Calculated properties

According to r²SCAN, Cu2Au4Zn in I4/mmm, No. 139 has a unscreened plasma energy of free electrons of 6.77 eV, a least unscreened plasma energy over polarisations of 6.00 eV, a plasmonic quality −ε1/ε2 at 633 nm of 1.5, a sunlight absorbed by an opaque piece of 22 %, a daylight through a 10 nm film of 37 % and a width of hyperbolic range of 0.00 eV.

At the r²SCAN level, Ba6PtAg in P-31c shows a bulk modulus of 13 GPa.

According to HSE06, Lu2O2(O2) in Fmmm, No. 69 has a calculated band gap of 4.49 eV.

According to B3PW91, LaLuGeN2O2 in P3m1, No. 156 has a calculated smallest direct gap of 2.974 eV.